Calculated properties

compound  space group  functional  result
As2Ba6Cd2S5  R-3m, No. 166  DFT (r2SCAN)  unit cell volume (hexagonal axes) 1409 Å³; number of atoms in the cell 45; volume per atom 31.32 Å³
MgNi3Sc4  Im-3m  TPSS  cell volume V (Z = 2) 269.4 Å³
Al6N5P  P3m1  DFT (r2SCAN)  conventional cell volume 140.8 Å³; number of formula units Z 1
Ba3O9Ta2Zn  P6_3/mmc, No. 194  r2SCANh  unit cell volume 428.1 Å³; number of atoms in the cell 30
Ba3OP2Zn  P4/mmm, No. 123  DFT (PBE)  unit cell volume 222.6 Å³; number of formula units Z 1
CaO3Ti  R-3, No. 148  PET-OMAD-S (machine-learned potential)  volume of the conventional unit cell (hexagonal axes, 30 atoms) 357.4 Å³
tetragonal ClLaO  P4/nmm, No. 129  DFT (r2SCAN)  unit cell volume (Z = 2) 117.9 Å³
CaHfSe3  Pnma  r2SCANh  unit-cell volume (20 atoms) 497.2 Å³
MgCd2Se3  Cmc21  DFT (r2SCAN)  unit cell volume 671.1 Å³; number of atoms in the cell 24; volume per atom 27.96 Å³
La5ON4  Immm  DFT (r2SCAN)  cell volume (20 atoms) 366.0 Å³
In2LuRh2  I4/mmm, No. 139  DFT (r2SCAN)  cell volume V 207.6 Å³; number of formula units Z 2
Rh2Pd2PtIn6  P4/mmm  DFT (PBE)  volume of the conventional unit cell 207.7 Å³; number of atoms in the cell 11